Formula & Symmetry & Theory & Result \\
\hline
Mn2Hg5 & P4/mbm & PBEsol & volume of the conventional unit cell 274.6 Å³; number of formula units Z 2 \\
La3TlC (lanthanum thallium carbide) & Pm-3m & PET-MAD-S 1.6 (machine-learned potential) & unit cell volume 140.9 Å³; number of formula units Z 1 \\
Cr-Mn-Co compound CrMn2Co & P4/mmm & r2SCAN & unit cell volume 50.36 Å³; number of formula units Z 1; volume per atom 12.59 Å³ \\
Pd2NCl & P-4m2 & PET-OMat-S (machine-learned potential) & cell volume (Z = 1) 63.38 Å³ \\